Computed values

Formula; Space group; Theory; Result; observed
BaSrCoF6; P-31c; r2SCAN+U; magnetisation 0.22 T; -
Fe9ZnSi2; I4/mmm; r²SCAN; "magnetisation 1.81 T; spin polarisation at Fermi level -35 %"; -
Sc2Co5P3; Cmc21; r²SCAN; "magnetisation 0.28 T; spin polarisation at Fermi level 31 %"; -
CrSeS; R3m; r2SCAN+rVV10; "magnetisation 0.44 T; spin polarisation at Fermi level 63 %"; -
NaMnVCl6; P-31c; r2SCAN+U; magnetisation 0.38 T; -
Rb5Te2Br2; Cmce; r2SCAN+rVV10; magnetisation 0.031 T; -
Ra2CoB6O12; R-3; r2SCAN+U; magnetisation 0.14 T; -
TiTaMnCo; F-43m; r²SCAN; "magnetisation 0.23 T; spin polarisation at Fermi level 68 %"; -
La4SiSbN; Cmcm; r2SCAN+rVV10; "magnetisation 0.074 T; spin polarisation at Fermi level 43 %"; -
Ta5Fe3; P63/mcm; r²SCAN; "magnetisation 0.003 T; spin polarisation at Fermi level 6 %"; -
BaV(PO4)2; P-1; r2SCAN+U; magnetisation 0.073 T; -
Ba4Au2Zn; Cm; r²SCAN; "magnetisation 0.006 T; spin polarisation at Fermi level -1 %"; -
Am(BF4)3; P63/m; r²SCAN; magnetisation 0.34 T; -
CaLaBi; I4/mmm; r2SCAN+rVV10; "magnetisation 0.053 T; spin polarisation at Fermi level 5 %"; -
La3Ag3In; C2/m; r²SCAN; "magnetisation 0.039 T; spin polarisation at Fermi level 5 %"; -
LiFeP3O9; P212121; r2SCAN+U; magnetisation 0.29 T; -
CuNiSe2; Pc; r²SCAN; "magnetisation 0.11 T; spin polarisation at Fermi level -1 %"; -
ordered ZnW0.5Mo0.5O3; P21/c; r2SCAN+U; magnetisation 0.43 T; -
Cu3Cr9Se16; R3m; r²SCAN; "magnetisation 0.52 T; spin polarisation at Fermi level 61 %"; -
Ti5Mn4In; P4/mmm; r²SCAN; "magnetisation 0.17 T; spin polarisation at Fermi level -52 %"; -
Cu2IBr4; P1; r2SCAN+rVV10; "magnetisation 0.058 T; spin polarisation at Fermi level -99 %"; -
Rb4PdPtAs2; C2/m; r2SCAN+rVV10; "magnetisation 0.052 T; spin polarisation at Fermi level -32 %"; -
NpSi; Pnma; r²SCAN; "magnetisation 1.20 T; spin polarisation at Fermi level 4 %"; -
K2Pa2PuTe6; C2/m; r2SCAN+rVV10; "magnetisation 0.22 T; spin polarisation at Fermi level 100 %"; -
Nb8O3(PO4)(P2O7)7; P1; r²SCAN; magnetisation 0.033 T; -
Rh2VGe; I4/mmm; r²SCAN; "magnetisation 0.28 T; spin polarisation at Fermi level 50 %"; -
K2Pu2O7; C2/c; r²SCAN; magnetisation 0.26 T; -
Na2VO(SO4)2; P212121; r2SCAN+U; magnetisation 0.065 T; -
spinel mercury chromium selenide; -; r²SCAN; magnetisation 0.44 T; saturation moment per atom = 0.8 μB (spinel)
K5PuO5; C2/c; r2SCAN+U; magnetisation 0.16 T; -
MnCuAl2; P4/mmm; r²SCAN; "magnetisation 0.62 T; spin polarisation at Fermi level -24 %"; -
Zr5FeSn3; P63/mcm; r²SCAN; "magnetisation 0.070 T; spin polarisation at Fermi level -1 %"; -